Simulation summary

DFT-r2SCAN gives CuF6Sr2 (space group Cmce) a magnetization M of 0.11 μ_B/atom.
DFT-r2SCAN predicts that ZnSnP2 (space group P-4m2) has a mean energy of the filled phosphorus 3p states measured from the valence band edge of -2.93 eV.
r2SCAN+rVV10 predicts that Rb3S8Sc3Ti (space group R-3m) has an energy above the hull (EAH) of 19 meV/atom, an atomisation energy per atom of 4.90 eV atom⁻¹ and a density of 3.13 g/cm³.
DFT-r2SCAN gives AuCFeLa2 (space group P4/mmm) a volume scaling exponent of the magnetic moment of 0.97 and an inverse volume compressibility of 86.1 GPa.
DFT-r2SCAN predicts that Ba2ScSbO6 (space group Fm-3m) has a mean Ba Bader volume of 21.5 Å³, a mean Sc Bader volume of 8.3 Å³, a mean Sb Bader volume of 8.7 Å³ and a mean O Bader volume of 13.2 Å³.
DFT-r2SCAN gives AgScSe2 (space group P3m1) (with the lattice vectors of ScAgS2) a mean distance to the closest neighbouring atom of 2.507 Å and a d_avg (Se site to first-shell neighbours) of 2.598 Å.
DFT-HSE06 predicts that SrZnAsO (space group P-3m1) has a theoretical direct gap E_g^dir of 0.73 eV, a theoretical SOC-corrected band gap of 0.62 eV and a theoretical direct band gap with SOC of 0.62 eV.
DFT-HSE06 gives HfMoSn2Se8 (space group C2/m) a theoretical energy band gap of 0.00 eV.
DFT-PBEsol gives Cu5W (space group Cmmm) a lowest ω_opt(Γ) (< 0 if imaginary) of 122.1 cm⁻¹.
DFT-r2SCAN predicts that AlBaRh (space group Pnma) has a Fermi-level DOS projected onto Ba 5d orbitals (per eV per Ba atom) of 0.64, a Fermi-level DOS projected onto Rh 4d orbitals (per eV per Rh atom) of 0.37 and a Fermi-level DOS projected onto Al 3p orbitals (per eV per Al atom) of 0.50.
DFT-PBEsol predicts that AsIn2Sb (space group P-4m2) has a density of 5.643 g/cm³, a mean distance to the closest neighbouring atom of 2.716 Å, a unit cell dimension a of 4.468 Å, a c of 12.57 Å and a ⟨d⟩ from the Sb site to its 4 NNs of 2.796 Å.
DFT-r2SCAN gives SbTa4 (space group I4/m) a plasma energy of 3.03 eV, an RMS Fermi velocity of 3.29 ×10⁵ m/s, a ρλ of 18.7 ×10⁻¹⁶ Ω m², a minimum plasma frequency of 2.24 eV, a highest plasma frequency ω_p in any direction of 4.19 eV and a ρλ along the most favorable axis of 9.90 ×10⁻¹⁶ Ω m².